First-principles data

Crystal  Space group  Theory  Remark  Result  lab value
monoclinic Li5GaS4 (lithium gallium sulfide)  P21/m, #11  DFT (r2SCAN)  -  optical permittivity ε_opt 4.22; ionic contribution to the dielectric constant 8.26; refr. index 2.05; birefringence magnitude 0.045; optical reflectivity at photon energies below Eg 0.119; optical polarizability 20.7 Å³ per formula unit  -
trigonal BaNbVO6 (barium niobium vanadium oxide)  P3, #143  hybrid DFT (HSE06)  -  optical permittivity ε_opt 3.99; refr. index 2.00; birefringence magnitude 0.346; optical reflectivity at photon energies below Eg 0.111; optical polarizability 15.9 Å³ per formula unit  -
trigonal MgCdTe2 (magnesium cadmium telluride)  P3m1, #156  hybrid DFT (HSE06)  -  optical permittivity ε_opt 5.87; refr. index 2.42; birefringence magnitude 0.005; optical reflectivity at photon energies below Eg 0.173; optical polarizability 20.1 Å³ per formula unit  -
CoCN2  P63/mmc  r2SCAN and HSE06  -  optical permittivity ε_opt 5.03; ionic contribution to the dielectric constant 5.62; refr. index 2.24; birefringence magnitude 0.916; optical reflectivity at photon energies below Eg 0.147; optical polarizability 5.57 Å³ per formula unit  -
tetragonal Ga2TeSe2  I41md, #109  hybrid DFT (HSE06)  -  optical permittivity ε_opt 6.24; refr. index 2.50; birefringence magnitude 0.082; optical reflectivity at photon energies below Eg 0.183; optical polarizability 21.5 Å³ per formula unit  -
trigonal SrCo2F6 (strontium cobalt fluoride)  P-31m, #162  hybrid DFT (HSE06)  -  optical permittivity ε_opt 2.15; refr. index 1.47; birefringence magnitude 0.034; optical reflectivity at photon energies below Eg 0.036; optical polarizability 8.54 Å³ per formula unit  -
trigonal Mg2In2S5 (magnesium indium sulfide)  P-3m1, #164  r2SCAN and r2SCAN+rVV10  -  optical permittivity ε_opt 5.26; ionic contribution to the dielectric constant 5.80; refr. index 2.29; birefringence magnitude 0.044; optical reflectivity at photon energies below Eg 0.154; optical polarizability 28.0 Å³ per formula unit  -
monoclinic Bi2Si2O7  C2/m, #12  r2SCANh  -  optical permittivity ε_opt 3.83; minimum optical phonon frequency at q = 0 60 1/cm; wavenumber of the highest vibrational mode at the Brillouin zone center with TO–LO splitting 1118 1/cm  -
cubic calcium metasilicate perovskite  -  r2SCAN0  -  optical permittivity ε_opt 3.30; minimum optical phonon frequency at q = 0 247 1/cm; wavenumber of the highest vibrational mode at the Brillouin zone center with TO–LO splitting 935 1/cm  -
monoclinic SnBa2Se2S2  P21/m, #11  hybrid DFT (HSE06)  -  optical permittivity ε_opt 4.96; refr. index 2.23; birefringence magnitude 0.056; optical reflectivity at photon energies below Eg 0.145; optical polarizability 29.2 Å³ per formula unit  -
orthorhombic Rb4Al2S5 (rubidium aluminum sulfide)  Pna21, #33  r2SCAN and r2SCAN+rVV10  -  optical permittivity ε_opt 3.37; ionic contribution to the dielectric constant 4.21; refr. index 1.84; birefringence magnitude 0.055; optical reflectivity at photon energies below Eg 0.087; optical polarizability 33.1 Å³ per formula unit  -
triclinic Al2ZnSeS3  P1, #1  DFT (r2SCAN)  -  optical permittivity ε_opt 4.96; ionic contribution to the dielectric constant 2.73; refr. index 2.23; birefringence magnitude 0.016; optical reflectivity at photon energies below Eg 0.145; optical polarizability 20.6 Å³ per formula unit  -
LaAl(PO4)2  P-3  DFT (r2SCAN)  -  optical permittivity ε_opt 3.07; ionic contribution to the dielectric constant 13.1; refr. index 1.75; birefringence magnitude 0.029; optical reflectivity at photon energies below Eg 0.074; optical polarizability 13.5 Å³ per formula unit  -
monoclinic Ga2Cu2TeS3  C2, #5  DFT (r2SCAN)  -  optical permittivity ε_opt 8.56; ionic contribution to the dielectric constant 2.51; refr. index 2.93; birefringence magnitude 0.026; optical reflectivity at photon energies below Eg 0.241; optical polarizability 28.1 Å³ per formula unit  -
tetragonal AgMg2InS4 (silver magnesium indium sulfide)  I-42m, #121  hybrid DFT (HSE06)  -  optical permittivity ε_opt 4.62; refr. index 2.15; birefringence magnitude 0.023; optical reflectivity at photon energies below Eg 0.133; optical polarizability 24.6 Å³ per formula unit  -
Ti7Sn3O20  Cmmm  DFT (r2SCAN)  has imaginary modes  optical permittivity ε_opt 5.93; refr. index 2.44; birefringence magnitude 0.179; optical reflectivity at photon energies below Eg 0.175; optical polarizability 48.6 Å³ per formula unit; highest polar LO phonon frequency 788 1/cm  -
Sr2CaTe3  P-3m1  hybrid DFT (HSE06)  -  optical permittivity ε_opt 5.48; refr. index 2.34; birefringence magnitude 0.001; optical reflectivity at photon energies below Eg 0.161; optical polarizability 30.3 Å³ per formula unit  -
cubic ErPdSb (erbium palladium antimonide)  F-43m, #216  DFT (r2SCAN)  -  optical permittivity ε_opt 15.8; ionic contribution to the dielectric constant 2.40; refr. index 3.98; birefringence magnitude 0.000; optical reflectivity at photon energies below Eg 0.358; optical polarizability 13.7 Å³ per formula unit  -
AgAsF6  P-31c  hybrid DFT (HSE06)  -  optical permittivity ε_opt 2.12; refr. index 1.46; birefringence magnitude 0.017; optical reflectivity at photon energies below Eg 0.035; optical polarizability 7.30 Å³ per formula unit  -
Ba2As2TeO9  P-1  hybrid DFT (HSE06)  -  optical permittivity ε_opt 3.14; refr. index 1.77; birefringence magnitude 0.122; optical reflectivity at photon energies below Eg 0.078; optical polarizability 23.1 Å³ per formula unit  -
triclinic BaBi6O20P4  P-1, #2  DFT (r2SCAN)  -  optical permittivity ε_opt 4.15; ionic contribution to the dielectric constant 33.9; refr. index 2.04; birefringence magnitude 0.060; optical reflectivity at photon energies below Eg 0.117; optical polarizability 53.2 Å³ per formula unit  -
monoclinic BiGaTe (bismuth gallium telluride)  Pm, #6  hybrid DFT (HSE06)  -  optical permittivity ε_opt 9.72; refr. index 3.12; birefringence magnitude 0.512; optical reflectivity at photon energies below Eg 0.265; optical polarizability 18.5 Å³ per formula unit  -
half-Heusler PtHoSb  -  hybrid DFT (HSE06)  -  optical permittivity ε_opt 15.8; refr. index 3.97; birefringence magnitude 0.000; optical reflectivity at photon energies below Eg 0.357; optical polarizability 13.9 Å³ per formula unit  -
monoclinic Sr2PdHfO6 (strontium palladium hafnium oxide)  P21/c, #14  DFT (r2SCAN)  -  optical permittivity ε_opt 6.05; ionic contribution to the dielectric constant 14.9; refr. index 2.46; birefringence magnitude 0.003; optical reflectivity at photon energies below Eg 0.178; optical polarizability 19.2 Å³ per formula unit  -
monoclinic Bi3O4Cl  C2/c, #15  DFT (r2SCAN)  -  optical permittivity ε_opt 4.97; ionic contribution to the dielectric constant 19.1; refr. index 2.23; birefringence magnitude 0.056; optical reflectivity at photon energies below Eg 0.145; optical polarizability 20.8 Å³ per formula unit  -
Na3Ca3GaP4  P63mc  DFT (r2SCAN)  -  optical permittivity ε_opt 6.70; ionic contribution to the dielectric constant 7.70; refr. index 2.59; birefringence magnitude 0.126; optical reflectivity at photon energies below Eg 0.196; optical polarizability 39.8 Å³ per formula unit  -
orthorhombic Sr3AsN  Imma, #74  r2SCAN and r2SCAN+rVV10  -  optical permittivity ε_opt 7.14; ionic contribution to the dielectric constant 19.8; refr. index 2.67; birefringence magnitude 0.020; optical reflectivity at photon energies below Eg 0.207; optical polarizability 20.8 Å³ per formula unit  -
vacancy-ordered double perovskite cesium tin(IV) iodide  -  hybrid DFT (HSE06)  -  optical permittivity ε_opt 4.31; refr. index 2.08; birefringence magnitude 0.000; optical reflectivity at photon energies below Eg 0.122; optical polarizability 49.0 Å³ per formula unit  -
La3PtGa5O14  P321  DFT (r2SCAN)  has imaginary modes  optical permittivity ε_opt 4.10; refr. index 2.02; birefringence magnitude 0.051; optical reflectivity at photon energies below Eg 0.115; optical polarizability 36.9 Å³ per formula unit; highest polar LO phonon frequency 759 1/cm  -
triclinic Ga2ZnSe2S2  P1, #1  hybrid DFT (HSE06)  -  optical permittivity ε_opt 5.84; refr. index 2.42; birefringence magnitude 0.046; optical reflectivity at photon energies below Eg 0.172; optical polarizability 23.3 Å³ per formula unit  -
orthorhombic Mg3Sn2O7 (magnesium tin oxide)  Cmc21, #36  DFT (r2SCAN)  has imaginary modes  optical permittivity ε_opt 3.60; refr. index 1.90; birefringence magnitude 0.018; optical reflectivity at photon energies below Eg 0.096; optical polarizability 14.7 Å³ per formula unit; highest polar LO phonon frequency 742 1/cm  -
monoclinic magnesium metaphosphate  C2/c, #15  DFT (r2SCAN)  -  optical permittivity ε_opt 2.54; ionic contribution to the dielectric constant 3.16; refr. index 1.59; birefringence magnitude 0.045; optical reflectivity at photon energies below Eg 0.053; optical polarizability 8.22 Å³ per formula unit  MgP2O6 (amorphous): refractive index = 1.4974 (at 546.1 nm)